First-principles data

Pm(0001) [P6$_{3}$/mmc] on top of NdCd(111) [Pm$\bar{3}$m]; r2SCAN+rVV10; interfacial work of separation: 2.01 J m-2; smallest cross-interface atomic separation: 3.03 Å; contact potential difference V$_{CPD}$: -0.343 eV
RuCo2Ag (P3m1), (11-20) surface, 5.3 Å film; SevenNet-0 (machine-learned potential); surface formation energy: 1.88 J m-2